Simulation summary

PBEsol gives Sn5S2Te3 in No. 8 (-2% biaxial strain in the (001) plane) a longest distance from S to its first shell of neighbours of 2.886 Å and a strain normal to the (001) plane of 2.241 %.

HSE06+D3 predicts that S in No. 14 (at 3 GPa) has a longest distance from S to its first shell of neighbours of 2.051 Å and a change in volume of -21.15 %.

r2SCAN gives Ag2Te2S in No. 12 (+1.5% uniaxial strain along [010]) a longest distance from S to its first shell of neighbours of 2.721 Å and a mean transverse strain of -0.616 %.